Simulation summary

compound; space group; functional; result
tetragonal PdNi4Y2As3; P-4m2; r²SCAN; "unscreened Drude ħω_p 3.44 eV; minimum principal-axis bare plasma energy ħω_p,min 2.13 eV; lowest volume plasmon energy Ep 16.53 eV; solar absorptivity of the opaque material 45 %; visible transmittance T_vis at a film thickness of 10 nm 31 %; width of the hyperbolic frequency range 0.00 eV"
orthorhombic NiLaSi2; Cmmm; r²SCAN; "unscreened Drude ħω_p 3.89 eV; minimum principal-axis bare plasma energy ħω_p,min 2.41 eV; lowest volume plasmon energy Ep 15.01 eV; solar absorptivity of the opaque material 46 %; visible transmittance T_vis at a film thickness of 10 nm 26 %; width of the hyperbolic frequency range 0.00 eV"
rhombohedral ScB9N; R-3m; r²SCAN; "unscreened Drude ħω_p 2.20 eV; minimum principal-axis bare plasma energy ħω_p,min 1.80 eV; solar absorptivity of the opaque material 69 %; visible transmittance T_vis at a film thickness of 10 nm 71 %; width of the hyperbolic frequency range 0.00 eV; mean imaginary part of the interband dielectric function from 800 to 2500 nm 11"
monoclinic Pt2Y3Si4; C2/m; r²SCAN; "unscreened Drude ħω_p 3.26 eV; minimum principal-axis bare plasma energy ħω_p,min 2.51 eV; lowest volume plasmon energy Ep 16.08 eV; negative of the ratio of the real to the imaginary part of the permittivity at 633 nm 0.18; solar absorptivity of the opaque material 48 %; visible transmittance T_vis at a film thickness of 10 nm 39 %"
tetragonal ordered W0.5Mo0.5; P4/nmm; r²SCAN; "unscreened Drude ħω_p 7.31 eV; lowest volume plasmon energy Ep 10.83 eV; solar absorptivity of the opaque material 36 %; visible transmittance T_vis at a film thickness of 10 nm 16 %; width of the hyperbolic frequency range 0.00 eV; mean imaginary part of the interband dielectric function from 800 to 2500 nm 22"
tetragonal BiNi2LaAs; P4/nmm; r²SCAN; "unscreened Drude ħω_p 3.59 eV; minimum principal-axis bare plasma energy ħω_p,min 2.58 eV; lowest volume plasmon energy Ep 14.49 eV; solar absorptivity of the opaque material 47 %; visible transmittance T_vis at a film thickness of 10 nm 30 %; width of the hyperbolic frequency range 0.00 eV"
Ti2PtAu; P4/mmm; r²SCAN; "unscreened Drude ħω_p 5.29 eV; minimum principal-axis bare plasma energy ħω_p,min 4.99 eV; lowest volume plasmon energy Ep 12.14 eV; negative of the ratio of the real to the imaginary part of the permittivity at 633 nm 0.23; solar absorptivity of the opaque material 40 %; visible transmittance T_vis at a film thickness of 10 nm 27 %"
monoclinic Zn11ScSi; C2/m; r²SCAN; "unscreened Drude ħω_p 5.08 eV; minimum principal-axis bare plasma energy ħω_p,min 4.49 eV; lowest volume plasmon energy Ep 13.15 eV; negative of the ratio of the real to the imaginary part of the permittivity at 633 nm 0.18; solar absorptivity of the opaque material 30 %; visible transmittance T_vis at a film thickness of 10 nm 9 %"
orthorhombic ordered TiGe0.5Si1.5; Pmmn; r²SCAN; "unscreened Drude ħω_p 3.00 eV; minimum principal-axis bare plasma energy ħω_p,min 1.98 eV; lowest volume plasmon energy Ep 19.03 eV; solar absorptivity of the opaque material 47 %; visible transmittance T_vis at a film thickness of 10 nm 19 %; width of the hyperbolic frequency range 0.00 eV"
cubic PtTa6Sb; Pm-3; r²SCAN; "unscreened Drude ħω_p 2.67 eV; lowest volume plasmon energy Ep 21.03 eV; solar absorptivity of the opaque material 40 %; visible transmittance T_vis at a film thickness of 10 nm 14 %; mean imaginary part of the interband dielectric function from 800 to 2500 nm 41"
rhombohedral Al7Ag2Y3; R-3m; r²SCAN; "unscreened Drude ħω_p 3.66 eV; minimum principal-axis bare plasma energy ħω_p,min 3.42 eV; lowest volume plasmon energy Ep 13.91 eV; solar absorptivity of the opaque material 42 %; visible transmittance T_vis at a film thickness of 10 nm 15 %; width of the hyperbolic frequency range 0.00 eV"
orthorhombic Al2PtZr; Cmcm; r²SCAN; "unscreened Drude ħω_p 4.04 eV; minimum principal-axis bare plasma energy ħω_p,min 3.74 eV; lowest volume plasmon energy Ep 16.94 eV; solar absorptivity of the opaque material 45 %; visible transmittance T_vis at a film thickness of 10 nm 21 %; width of the hyperbolic frequency range 0.00 eV"
cubic SnCoFeTa; F-43m; r²SCAN; "unscreened Drude ħω_p 2.52 eV; lowest volume plasmon energy Ep 19.53 eV; interband absorption onset energy 0.39 eV; solar absorptivity of the opaque material 49 %; visible transmittance T_vis at a film thickness of 10 nm 14 %; mean imaginary part of the interband dielectric function from 800 to 2500 nm 13"
tetragonal IrB (iridium monoboride); P4/nmm; r²SCAN; "unscreened Drude ħω_p 5.22 eV; minimum principal-axis bare plasma energy ħω_p,min 3.41 eV; lowest volume plasmon energy Ep 11.55 eV; negative of the ratio of the real to the imaginary part of the permittivity at 633 nm 0.22; solar absorptivity of the opaque material 40 %; visible transmittance T_vis at a film thickness of 10 nm 22 %"
monoclinic AlCu2Pd8; C2/m; r²SCAN; "unscreened Drude ħω_p 4.18 eV; minimum principal-axis bare plasma energy ħω_p,min 3.59 eV; negative of the ratio of the real to the imaginary part of the permittivity at 633 nm 0.53; solar absorptivity of the opaque material 32 %; visible transmittance T_vis at a film thickness of 10 nm 24 %; width of the hyperbolic frequency range 0.00 eV"
monoclinic Zn2RuLa2; C2/m; r²SCAN; "unscreened Drude ħω_p 2.75 eV; minimum principal-axis bare plasma energy ħω_p,min 2.20 eV; lowest volume plasmon energy Ep 12.11 eV; negative of the ratio of the real to the imaginary part of the permittivity at 633 nm 0.18; solar absorptivity of the opaque material 40 %; visible transmittance T_vis at a film thickness of 10 nm 22 %"
tetragonal Ir6CoCr; P4/mmm; r²SCAN; "unscreened Drude ħω_p 6.62 eV; minimum principal-axis bare plasma energy ħω_p,min 6.44 eV; negative of the ratio of the real to the imaginary part of the permittivity at 633 nm 0.26; solar absorptivity of the opaque material 27 %; visible transmittance T_vis at a film thickness of 10 nm 10 %; width of the hyperbolic frequency range 0.00 eV"
rhombohedral Y8As3NSe4; R-3m; r²SCAN; "unscreened Drude ħω_p 3.45 eV; minimum principal-axis bare plasma energy ħω_p,min 3.13 eV; lowest volume plasmon energy Ep 16.42 eV; solar absorptivity of the opaque material 60 %; visible transmittance T_vis at a film thickness of 10 nm 73 %; width of the hyperbolic frequency range 0.00 eV"
orthorhombic Al3La2Si4; Cmce; r²SCAN; "unscreened Drude ħω_p 3.20 eV; minimum principal-axis bare plasma energy ħω_p,min 1.97 eV; lowest volume plasmon energy Ep 14.67 eV; negative of the ratio of the real to the imaginary part of the permittivity at 633 nm 0.02; solar absorptivity of the opaque material 37 %; visible transmittance T_vis at a film thickness of 10 nm 14 %"
inverse perovskite InTi3C; -; r²SCAN; "unscreened Drude ħω_p 2.85 eV; lowest volume plasmon energy Ep 15.04 eV; solar absorptivity of the opaque material 50 %; visible transmittance T_vis at a film thickness of 10 nm 20 %; mean imaginary part of the interband dielectric function from 800 to 2500 nm 21"
rhombohedral Ni8HfMg3; R3m; r²SCAN; "unscreened Drude ħω_p 3.87 eV; minimum principal-axis bare plasma energy ħω_p,min 3.80 eV; lowest volume plasmon energy Ep 10.23 eV; negative of the ratio of the real to the imaginary part of the permittivity at 633 nm 0.53; solar absorptivity of the opaque material 35 %; visible transmittance T_vis at a film thickness of 10 nm 28 %"
rhombohedral Sc8AsSe3S4; R-3m; r²SCAN; "unscreened Drude ħω_p 3.74 eV; minimum principal-axis bare plasma energy ħω_p,min 3.15 eV; lowest volume plasmon energy Ep 19.00 eV; negative of the ratio of the real to the imaginary part of the permittivity at 633 nm 0.71; solar absorptivity of the opaque material 46 %; visible transmittance T_vis at a film thickness of 10 nm 68 %"
orthorhombic TaHfGe; Pnma; r²SCAN; "unscreened Drude ħω_p 3.28 eV; minimum principal-axis bare plasma energy ħω_p,min 2.58 eV; lowest volume plasmon energy Ep 19.53 eV; solar absorptivity of the opaque material 47 %; visible transmittance T_vis at a film thickness of 10 nm 24 %; width of the hyperbolic frequency range 0.00 eV"
hexagonal Zr2Sb; P-62m; r²SCAN; "unscreened Drude ħω_p 2.03 eV; minimum principal-axis bare plasma energy ħω_p,min 1.90 eV; lowest volume plasmon energy Ep 16.97 eV; negative of the ratio of the real to the imaginary part of the permittivity at 633 nm 0.43; solar absorptivity of the opaque material 44 %; visible transmittance T_vis at a film thickness of 10 nm 33 %"